Computed values

SiAl5 (C2/m) was studied in DFT-PBEsol, where its unit cell volume equals 189.4 Å³ and its number of atoms in the cell equals 12. Ca3BeN2O (P4/mmm) was studied in DFT-HSE06, where its cell volume equals 99.58 Å³, its number of formula units Z equals 1 and its volume per atom equals 14.23 Å³. Within DFT-PBEsol, Zn2ScSn (P4/mmm) is found to have a volume of the unit cell (Z = 1) of 71.24 Å³ and a volume per atom of 17.81 Å³. Hf2S3 (C2/m) was studied in DFT-r2SCAN, where its volume of the conventional unit cell equals 395.4 Å³ and its number of formula units Z equals 4. Within r2SCAN+rVV10, CuHgGaI6 (C2) is found to have a unit-cell volume (36 atoms) of 1497 Å³ and a volume per atom of 41.59 Å³. Within DFT-HSE06, KTlSrNb6Cl18 (R3) is found to have a unit-cell volume (hexagonal axes, Z = 3) of 2044 Å³. Ba3SrFe2O6 (C2) was studied in DFT-PBEsol, where its unit-cell volume (24 atoms) equals 384.0 Å³. Within r2SCAN+U, GeMoO4 (I41md) is found to have a unit cell volume (Z = 4) of 250.6 Å³. Within SCAN+rVV10, ZnAs2 (zinc diarsenide) (P-3m1) is found to have a unit cell volume (3 atoms) of 54.91 Å³. Sr2Ni6Sn (C2/m) was studied in DFT-PBEsol, where its cell volume V (Z = 2) equals 293.1 Å³. Within DFT-PBEsol, Pd2Ni2SiGe3 (Pm) is found to have a unit cell volume of 113.6 Å³ and a number of atoms in the cell of 8. Within PBE+D3, SnCdO2 (P4mm) is found to have a unit cell volume (Z = 1) of 72.85 Å³. Within DFT-HSE06, Cd2Si2PSbAs2 (C2) is found to have a unit-cell volume of 394.7 Å³, a number of formula units Z of 2 and a volume per atom of 24.67 Å³. Tl2GeTeO6 (R3) was studied in DFT-r2SCAN, where its unit-cell volume (hexagonal axes) equals 526.2 Å³ and its number of formula units Z equals 3. Within DFT-r2SCAN, Ce3Pb4Sn3 (Cmmm) is found to have a cell volume V (20 atoms) of 579.8 Å³. Mg2GaB2 (P63/mmc) was studied in DFT-r2SCAN, where its cell volume equals 132.6 Å³, its number of formula units Z equals 2 and its volume per atom equals 13.26 Å³. MgNiRe2O6 (R3) was studied in r2SCAN+U, where its volume of the unit cell (hexagonal axes, 30 atoms) equals 319.2 Å³ and its volume per atom equals 10.64 Å³. Within r2SCAN+D3(BJ), SnMoS4 (Cm) is found to have a unit cell volume (Z = 2) of 245.2 Å³. YRh2PtB (P4/mmm) was studied in DFT-r2SCAN, where its volume of the unit cell (Z = 1) equals 74.71 Å³. Within GFN1-xTB (tight binding), SnSi7 (P21/m) is found to have a cell volume (16 atoms) of 366.1 Å³. InGa2AlSb4 (Fmm2) was studied in DFT-r2SCAN, where its volume of the conventional unit cell equals 976.8 Å³ and its number of formula units Z equals 4. C2H4N4 (P21/c) was studied in HSE06+D3(BJ), where its cell volume equals 419.0 Å³, its number of atoms in the cell equals 40 and its volume per atom equals 10.47 Å³. Within rev-vdW-DF2, CsRbScTlCl6 (F-43m) is found to have a unit cell volume (Z = 4) of 1329 Å³. antiperovskite Ca3SnO (Pm-3m) was studied in SevenNet-0 (machine-learned potential), where its unit cell volume (5 atoms) equals 113.5 Å³. Within DFT-PBEsol, Y2TaNbSe8 (C2) is found to have a cell volume V of 573.6 Å³ and a number of atoms in the cell of 24. Within optB88-vdW, Rb2K2Sr3CaP4 (Fmm2) is found to have a cell volume V of 1711 Å³ and a number of atoms in the cell of 48. In3ScO6 (R-3) was studied in DFT-PBEsol, where its volume of the unit cell (hexagonal axes) equals 768.4 Å³, its number of formula units Z equals 6 and its volume per atom equals 12.81 Å³. Ti4ON (Cmmm) was studied in DFT-r2SCAN, where its unit-cell volume (Z = 2) equals 146.9 Å³ and its volume per atom equals 12.24 Å³. Within BEEF-vdW, Mg4Al3GaTe4Se6 (Cm) is found to have a cell volume V of 980.7 Å³, a number of formula units Z of 2 and a volume per atom of 27.24 Å³. Within MACE-MPA-0 (machine-learned potential), Cs2PbBrI3 (Immm) is found to have a unit-cell volume (14 atoms) of 746.2 Å³ and a volume per atom of 53.30 Å³. Ta2NbVC2 (P3m1) was studied in PET-OMat-S (machine-learned potential), where its unit cell volume (12 atoms) equals 159.8 Å³. Within DFT-PBEsol, Rh3Ru5 (I-4m2) is found to have a conventional cell volume of 214.4 Å³ and a number of atoms in the cell of 16.